| Crystal | Space group | Case | Method | Result |
|---|---|---|---|---|
| WRuCu2 | I4/mmm, #139 | - | DFT-PBEsol | lowest optical-branch frequency at the BZ center (negative for an imaginary mode) 139.3 1/cm; phonon resistivity ρ_ph perpendicular to c at room temperature 14.61 uOhm cm; phonon-limited electrical resistivity ρ_c at room temperature 30.29 uOhm cm; electron-phonon coupling constant λ 0.519; mean free path of electrons at room temperature 6.192 nm |
| NbMo2Si6 | C222, #21 | +2% biaxial strain in the (001) plane, other dimensions held | DFT-PBEsol | lowest optical-branch frequency at the BZ center (negative for an imaginary mode) 173.3 1/cm |
| Hf3SnO8 | I-42m, #121 | +1.2% biaxial strain in the (001) plane | DFT-r2SCAN | lowest optical-branch frequency at the BZ center (negative for an imaginary mode) 47.50 1/cm; direction-averaged optical dielectric constant 4.699; zero-frequency electronic refractive index (directional average) 2.168; signed birefringence (n_ε − n_ω) -0.111 |
| Cs3RbTe2 | P-4m2 | -1.5% biaxial strain in the (001) plane | DFT-HSE06 | lowest optical-branch frequency at the BZ center (negative for an imaginary mode) 37.58 1/cm |
| CoSn2 | Fm-3m, #225 | -1% biaxial strain in the (001) plane | DFT-HSE06 | lowest optical-branch frequency at the BZ center (negative for an imaginary mode) 146.3 1/cm |
| Ca3Zn3S4Te2 | P3m1, #156 | - | DFT-PBEsol | lowest optical-branch frequency at the BZ center (negative for an imaginary mode) -30.12 1/cm |
| ordered PbGe0.5Sn0.5 | Pmm2, #25 | - | DFT-r2SCAN | lowest optical-branch frequency at the BZ center (negative for an imaginary mode) 13.76 1/cm |
| ordered Ge0.5Si2.5C | Pmm2, #25 | +3.6% uniaxial strain along [100], other dimensions held | DFT-HSE06 | lowest optical-branch frequency at the BZ center (negative for an imaginary mode) 111.3 1/cm |
| AgAlS2 | P42/m, #84 | on the lattice of AgAlSe2 | DFT-PBEsol | lowest optical-branch frequency at the BZ center (negative for an imaginary mode) 43.84 1/cm |
| TiNiSi2 | P4/nmm, #129 | - | PET-OMat-S (machine-learned potential) | lowest optical-branch frequency at the BZ center (negative for an imaginary mode) 149.7 1/cm |
| GaAlSb2 | R3m | - | DFT-PBEsol | lowest optical-branch frequency at the BZ center (negative for an imaginary mode) 45.32 1/cm; lattice thermal conductivity (κ_xx + κ_yy + κ_zz)/3 at room temperature 32.80 W/mK; in-plane (⊥ c) lattice thermal conductivity at room temperature 32.27 W/mK; c-axis phonon thermal conductivity κ_ph at room temperature 33.86 W/mK; isotopically pure lattice thermal conductivity κ_pure at room temperature, averaged over x, y and z 33.46 W/mK |
| RbLuS2 | P63/mmc, #194 | - | DFT-HSE06 | lowest optical-branch frequency at the BZ center (negative for an imaginary mode) 35.82 1/cm |